{"formula": "Rb3Ca(AsO4)2", "sg": "C2/m", "xc": "hybrid DFT (HSE06)", "largest sphere-integrated O moment magnitude [Bohr magnetons]": 0.40}
{"formula": "Mn3Cr2O8", "sg": "C2/m", "xc": "hybrid DFT (HSE06)", "largest sphere-integrated Mn moment magnitude [Bohr magnetons]": 3.27, "largest sphere-integrated Cr moment magnitude [Bohr magnetons]": 2.34}
{"formula": "trigonal RbKRhF6", "sg": "P3m1", "xc": "hybrid DFT (HSE06)", "largest sphere-integrated Rh moment magnitude [Bohr magnetons]": 0.63}
{"formula": "Ca3Co4O9", "sg": "P1", "xc": "hybrid DFT (HSE06)", "largest sphere-integrated Co moment magnitude [Bohr magnetons]": 2.87, "largest sphere-integrated O moment magnitude [Bohr magnetons]": 0.35}
{"formula": "MgFe4(PO4)4", "sg": "P-1", "xc": "hybrid DFT (HSE06)", "largest sphere-integrated Fe moment magnitude [Bohr magnetons]": 3.89, "largest sphere-integrated O moment magnitude [Bohr magnetons]": 0.12}
{"formula": "tetragonal Ba2BiCu3O6", "sg": "P4/mmm", "xc": "hybrid DFT (HSE06)", "largest sphere-integrated Cu moment magnitude [Bohr magnetons]": 0.68}
{"formula": "SnV3S6", "sg": "P6322", "xc": "hybrid DFT (HSE06)", "largest sphere-integrated V moment magnitude [Bohr magnetons]": 1.24}
{"formula": "SnV(PO4)2", "sg": "P21/m", "xc": "hybrid DFT (HSE06)", "largest sphere-integrated V moment magnitude [Bohr magnetons]": 2.24}
{"formula": "betaII-Li2FeSiO4", "xc": "hybrid DFT (HSE06)", "largest sphere-integrated Fe moment magnitude [Bohr magnetons]": 3.34}
{"formula": "monoclinic C14H8Cu2N14", "sg": "P21/c", "xc": "hybrid DFT (HSE06)", "largest sphere-integrated Cu moment magnitude [Bohr magnetons]": 0.77}
{"formula": "BaCaMn2Cl8", "sg": "P-3", "xc": "hybrid DFT (HSE06)", "largest sphere-integrated Mn moment magnitude [Bohr magnetons]": 4.31}
{"formula": "rhombohedral SrMn(SO4)2", "sg": "R-3", "xc": "hybrid DFT (HSE06)", "largest sphere-integrated Mn moment magnitude [Bohr magnetons]": 4.34}
{"formula": "Tutton salt Rb2Co(SeO4)2·6H2O", "xc": "hybrid DFT (HSE06)", "largest sphere-integrated Co moment magnitude [Bohr magnetons]": 2.65}
{"formula": "monoclinic Ca2FeAl2Si3O13", "sg": "P21/m", "xc": "hybrid DFT (HSE06)", "largest sphere-integrated Fe moment magnitude [Bohr magnetons]": 4.00, "largest sphere-integrated O moment magnitude [Bohr magnetons]": 0.71}
{"formula": "trigonal CsFeMo2O8", "sg": "P-3m1", "xc": "hybrid DFT (HSE06)", "largest sphere-integrated Fe moment magnitude [Bohr magnetons]": 4.09}
{"formula": "rhombohedral Ni3Pd3S8", "sg": "R-3m", "xc": "hybrid DFT (HSE06)", "largest sphere-integrated Ni moment magnitude [Bohr magnetons]": 0.98, "largest sphere-integrated Pd moment magnitude [Bohr magnetons]": 0.49, "largest sphere-integrated S moment magnitude [Bohr magnetons]": 0.15}